DFT results

Calculations on orthorhombic KGaSb4 (No. 62) with r2SCAN+rVV10 yield a mean Bader charge (K) of 0.78 e, a mean Bader charge (Ga) of 0.29 e and a mean Bader charge (Sb) of -0.27 e.
With r²SCAN, we obtain for tetragonal NbPdPtAl (No. 99) a shear modulus of 82.6 GPa, a Young's modulus of 219 GPa, a Poisson ratio of 0.32, a density of 11.5 g/cm³, a hydrostatic bulk modulus of 207 GPa and a universal anisotropy index of 0.75.
With r²SCAN, we obtain for CoS2 (Pa-3) a reflectance (450 nm) of 41 %, a reflectance (550 nm) of 36 %, a reflectance (633 nm) of 35 % and a reflectance (650 nm) of 34 %.
With r²SCAN, we obtain for chalcopyrite CuAlSe2 an isochoric specific heat at 298 K of 0.369 J/(g K).
Calculations on monoclinic Ga15RhON15 (No. 8) with HSE06 yield a calculated band gap of 1.95 eV.
With PBEsol, we obtain for Ni3Sn-type Ni3In(0001) surface (t_film = 6.2 Å) a magnetic moment of 0.21 μB per atom.
With HSE06, we obtain for monoclinic GdCuS2 (No. 14) (remark: without scattering by spins) a lattice thermal conductivity along a at 300 K by the Boltzmann equation in HSE06 of 1.61 W/(m K), a lattice thermal conductivity along b at 300 K by the Boltzmann equation in HSE06 of 2.04 W/(m K), a lattice thermal conductivity along c at 300 K by the Boltzmann equation in HSE06 of 1.87 W/(m K), a mean lattice thermal conductivity with one isotope of each element at 300 K by the Boltzmann equation in HSE06 of 1.84 W/(m K) and a lattice thermal conductivity in its best direction at 300 K by the Boltzmann equation in HSE06 of 2.04 W/(m K).
Calculations on cubic TaPtGa (No. 216) (+1% axial strain in the [110] direction) with DD-RSH-CAM yield a calculated smallest direct gap of 1.109 eV.
Calculations on holes in SbTeSe (C2/m) with HSE06+SOC yield a Seebeck coefficient at 900 K (doping 1e+18 per cm³) of -42 μV/K, a Seebeck coefficient at 900 K (doping 1e+19 per cm³) of 23 μV/K, a Seebeck coefficient at 900 K (doping 1e+20 per cm³) of 259 μV/K and a Seebeck coefficient at 900 K (doping 1e+21 per cm³) of 140 μV/K.
With HSE06, we obtain for chlorine at the carbon position paired with phosphorus at the silicon position (Cl_C–P_Si) in 4H-SiC (No. 186) a binding energy (positive if they attract) (Fermi level at mid-gap) of 0.19 eV, a binding energy (positive if they attract) (Fermi level at the conduction band's bottom) of 1.57 eV and a binding energy (positive if they attract) (between neutral defects) of 1.88 eV.
Calculations on a hexagonal TaSi2(10-10) contact to tetragonal CuGaSe2(110) with r2SCAN+rVV10 with HSE06 band edges (remark: this method failed a lab check: a barrier's change between two metals on one substrate) yield an electron barrier of 0.53 eV and a hole barrier of 0.83 eV.
Calculations on L-LiTa3O8 with r²SCAN yield a mean phonon frequency (Li) of 274 cm-1, a mean phonon frequency (Ta) of 177 cm-1 and a mean phonon frequency (O) of 467 cm-1.